rhombohedral ZnMnTe₂ (space group R3m)
functional: r²SCAN+rVV10
elastic tensor component C11: 71.8 GPa
elastic tensor component C12: 33.1 GPa
elastic tensor component C13: 32.2 GPa
elastic tensor component C33: 82.0 GPa
elastic tensor component C44: 14.4 GPa
elastic tensor component C14: -5.4 GPa

Zr2TaIr3 (space group Immm)
functional: r²SCAN
elastic tensor component C11: 285 GPa
elastic tensor component C12: 205 GPa
elastic tensor component C13: 157 GPa
elastic tensor component C22: 329 GPa
elastic tensor component C23: 167 GPa
elastic tensor component C33: 337 GPa

Sr2AgAu2 (space group Immm)
functional: r²SCAN
elastic tensor component C11: 75.3 GPa
elastic tensor component C12: 46.9 GPa
elastic tensor component C13: 35.4 GPa
elastic tensor component C22: 69.8 GPa
elastic tensor component C23: 37.0 GPa
elastic tensor component C33: 75.7 GPa

trigonal Ti₂Pd₃In (space group P-3m1)
functional: r²SCAN
elastic tensor component C11: 230 GPa
elastic tensor component C12: 138 GPa
elastic tensor component C13: 108 GPa
elastic tensor component C33: 210 GPa
elastic tensor component C44: 23.7 GPa
elastic tensor component C14: 15.3 GPa